{"formula": "Ag1 La1 Sr1 Zn1", "sg": "P4mm, tetragonal", "xc": "r2SCAN", "ratio of absorption cross-section to particle volume for a small sphere suspended in water at wavelengths of 400 to 700 nm [μm²/μm³]": 31, "ratio of absorption cross-section to particle volume for a small sphere suspended in water at wavelengths of 700 to 1350 nm [μm²/μm³]": 5.8}
{"formula": "As2 La1 Pt2", "sg": "P4/nmm, tetragonal", "xc": "r2SCAN", "ratio of absorption cross-section to particle volume for a small sphere suspended in water at wavelengths of 400 to 700 nm [μm²/μm³]": 16, "ratio of absorption cross-section to particle volume for a small sphere suspended in water at wavelengths of 700 to 1350 nm [μm²/μm³]": 7.4}